Q: What does hybrid DFT (HSE06) give for PrH<sub>2</sub>Cl (R-3m, rhombohedral) (remark: 4f levels left out)?
A: The calculated minimum direct energy gap is 2.72 eV.

Task: estimate the r2SCAN with HSE06 band edges result for a Zr-on-Zn antisite defect (ZrZn) in ZrZnBi<sub>2</sub>O<sub>6</sub> (R3, rhombohedral) (in the growth that favours it most) (remark: further charges may be stable).
Answer: defect formation energy E^f for a mid-gap Fermi level -0.48 eV

Task: estimate the DFT (r2SCAN) result for Au<sub>4</sub>Mg<sub>2</sub>Ca<sub>2</sub>Ba<sub>3</sub> (P-3m1, trigonal).
Answer: orbital-resolved DOS at E<sub>F</sub> for Ba 5d (eV⁻¹ per Ba atom) 0.83, orbital-resolved DOS at E<sub>F</sub> for Ca 3d (eV⁻¹ per Ca atom) 0.29 and orbital-resolved DOS at E<sub>F</sub> for Au 5d (eV⁻¹ per Au atom) 0.031

Task: estimate the r2SCAN+rVV10 result for Sr<sub>2</sub>H<sub>3</sub>I (P-3m1, trigonal).
Answer: modulus of rigidity 24 GPa and E-modulus 59 GPa

Q: What does DFT (r2SCAN) give for RhCoSc<sub>2</sub> (P4/mmm, tetragonal)?
A: The atomic volume is 16 Å^3/atom.

Task: estimate the DFT (r2SCAN) result for Mg3CuZn2 (Cmmm).
Answer: atomic volume 17 Å^3/atom

Q: What does r2SCAN+rVV10 give for ReNbO<sub>6</sub> (P-42<sub>1</sub>m, tetragonal)?
A: The atomic volume is 12 Å^3/atom.

Q: What does r2SCAN+rVV10 give for SnCsS<sub>3</sub> (P-1, triclinic) (at 300 K)?
A: The lattice thermal conductivity along the a axis is 1.9 W/mK, the κ<sub>L</sub>,b is 0.69 W/mK and the phonon thermal conductivity parallel to c is 1.2 W/mK.

Q: What does r2SCAN with HSE06 band edges give for SrMg2N2 (P-3m1)?
A: The p-type Fermi-level pinning energy relative to the valence band maximum is 0.40 eV and the n-type pinning energy below the conduction band minimum is 0.23 eV.

Task: estimate the DFT (r2SCAN) result for the (10-14) surface of RbDyO2 (R-3m) (remark: 4f levels left out).
Answer: valence band maximum below the vacuum level 3.7 eV

Task: estimate the r2SCAN+rVV10 with HSE06 band edges result for a Sn vacancy (VSn) in SnGeS<sub>3</sub> (P2<sub>1</sub>/c, monoclinic) (in the growth that favours it most) (remark: further charges may be stable).
Answer: defect formation energy at the valence band maximum (q = +2) 1.29 eV, defect formation energy at the valence band maximum (q = +1) 1.56 eV, defect formation energy at the valence band maximum (q = 0) 1.64 eV, defect formation energy at the valence band maximum (q = -1) 1.89 eV and defect formation energy at the valence band maximum (q = -2) 2.35 eV

Task: estimate the DFT (r2SCAN) result for NaZr2(PO4)3 (R-3c) (at 300 K).
Answer: cubic-to-harmonic force ratio in percent at classical thermal displacements 13

Q: What does DFT (r2SCAN) give for ZnGe<sub>5</sub>As<sub>2</sub> (P-4m2, tetragonal) (temperature: 300)?
A: The four-phonon scattering fraction for heat-carrying modes at 300 K from the Boltzmann transport equation with r2SCAN is 8.8 %, the thermal-conductivity-weighted median phonon mean free path at 300 K from r2SCAN BTE calculations is 204.1 nm and the relative increase in r²SCAN κ<sub>lat</sub> at T = 300 K on removing phonon-isotope scattering is 6.7 %.

Task: estimate the r2SCAN+D3(BJ) result for ZrHf<sub>2</sub>S<sub>5</sub>Se (P3m1, trigonal).
Answer: atomic volume 23 Å^3/atom

Task: estimate the SCAN result for CdI2-type TiCl<sub>2</sub> (P-3m1, trigonal).
Answer: m<sub>spin</sub>(Ti) 1.45 Bohr magnetons

Q: What does DFT (r2SCAN) give for SnPdEr (P-62m, hexagonal)?
A: The ρλ product along the least favorable axis is 35.3 ×10⁻¹⁶ Ω m².

Q: What does hybrid DFT (HSE06) give for Pd8SiTe2 (C2/m)?
A: The calculated E<sub>g</sub> is 0.0 eV.

Q: What does hybrid DFT (HSE06) give for RuRb<sub>3</sub>F<sub>6</sub> (P-1, triclinic)?
A: The calculated minimum direct energy gap is 2.74 eV.

Task: estimate the DFT (r2SCAN) result for CdCo<sub>4</sub> (I4/m, tetragonal).
Answer: modulus of rigidity 66 GPa and E-modulus 173 GPa

Q: What does DFT (r2SCAN) give for NpRh<sub>3</sub>Tl<sub>3</sub>S<sub>8</sub> (R-3m, rhombohedral)?
A: The average QTAIM atomic volume of Tl is 28.2 Å^3, the average QTAIM atomic volume of Rh is 14.4 Å^3, the average QTAIM atomic volume of Np is 18.3 Å^3 and the average QTAIM atomic volume of S is 22.9 Å^3.

Task: estimate the DFT (PBEsol) result for the (10-10) surface of La3FeAl3Si2 (P-62m) (6.1 Å film).
Answer: net spin moment 0.1 μB/atom

Task: estimate the r2SCAN with spin–orbit coupling result for holes in C<sub>4</sub>H<sub>7</sub>InO<sub>5</sub> (Cmcm, orthorhombic).
Answer: (S²σ/τ)_max at T = 300 K 5.2 ×10¹⁰ W/(m K² s), (S²σ/τ)_max at T = 600 K 6.2 ×10¹⁰ W/(m K² s) and (S²σ/τ)_max at T = 900 K 5.8 ×10¹⁰ W/(m K² s)

Task: estimate the DFT (r2SCAN) result for FeMnTi<sub>2</sub> (Fm-3m, cubic).
Answer: formation energy per atom -0.2 eV/atom

Q: What does r2SCAN+rVV10 give for Sb<sub>2</sub>S<sub>3</sub>(100) covered by SrO(100)?
A: The work of separation is 0.453 J/m^2, the shortest nearest-neighbor distance across the interface is 2.01 angstrom and the interface dipole (ID) is -1.52 eV.